First-principles data

[r2SCAN meta-GGA] CsEuS₂ (P6₃/mmc): volume of the unit cell = 247.3 Å³, number of atoms in the cell = 8
[r2SCAN+rVV10] Ga₂TeSe₂ (I4₁md): unit-cell volume = 565.4 Å³, number of formula units Z = 4
[DFT (PBEsol)] tetragonal scheelite BiVO₄: volume of the unit cell (Z = 4) = 301.8 Å³, volume per atom = 12.58 Å³
[DFT-LDA] In₂Te₃ (Imm2): cell volume (10 atoms) = 337.1 Å³
[r2SCAN+U] Cr₇IrTa₈O₃₂ (P1): conventional cell volume = 525.6 Å³, number of formula units Z = 1
[DFT (PBEsol)] NbNi₄ (I4/m): volume of the unit cell = 116.3 Å³, number of formula units Z = 2
[DFT-LDA] GaPbIO₆ (P312): unit cell volume (9 atoms) = 122.9 Å³
[HISS] HfGeO₄ (P4̄2₁m): conventional cell volume = 128.8 Å³, number of atoms in the cell = 12
[DFT (PBE)] Mo3FeN4 (P2/m): conventional cell volume = 78.57 Å³, number of formula units Z = 1, volume per atom = 9.821 Å³
[r2SCAN meta-GGA] Mn₂NiPt₈ (C2/m): cell volume (Z = 2) = 324.7 Å³
[vdW-DF] Pd₂PSb₂Cl (P2₁): cell volume (12 atoms) = 273.7 Å³
[r2SCAN meta-GGA] Lu₃O₄I (Cmcm): cell volume V = 496.0 Å³, number of formula units Z = 4, volume per atom = 15.50 Å³
[vdW-DF-cx] La₃Si₂N₃O₄ (Immm): cell volume V (24 atoms) = 284.1 Å³
[r2SCAN meta-GGA] YIrZn (Cmcm): unit cell volume (Z = 4) = 226.2 Å³
[r2SCAN meta-GGA] TlZn(SO₄)Cl (P2₁/c): unit cell volume = 560.6 Å³, number of formula units Z = 4
[DFT (PBEsol)] PbLa₄Ti₄O₁₅ (P3̄c1): cell volume V (Z = 2) = 578.4 Å³, volume per atom = 12.05 Å³
[DFT-LDA] C₁₈H₁₀Te₂ (P2₁/c): unit-cell volume (60 atoms) = 641.0 Å³
[r2SCAN meta-GGA] ThNi (Cmcm): volume of the unit cell (8 atoms) = 173.1 Å³
[r2SCAN meta-GGA] Na₃GaGeO₅ (Pna2₁): unit cell volume = 540.8 Å³, number of formula units Z = 4
[SevenNet-l3i5 (machine-learned potential)] ReCoNiAl (P4mm): unit cell volume = 49.54 Å³, number of atoms in the cell = 4, volume per atom = 12.39 Å³
[PET-OMAD-S (machine-learned potential)] WC-type NbN: unit cell volume = 21.33 Å³, number of formula units Z = 1
[DFT (PBE)] Sc2Co2N3Cl3 (P-6m2) (remark: not the ground state): cell volume V (Z = 1) = 152.5 Å³
[PET-OMat-S (machine-learned potential)] MnSe (R3̄m): unit cell volume (hexagonal axes, 6 atoms) = 119.6 Å³, volume per atom = 19.93 Å³
[r2SCAN meta-GGA] Cs₂BaZn₂Te₄ (C2/m): volume of the conventional unit cell = 719.5 Å³, number of atoms in the cell = 18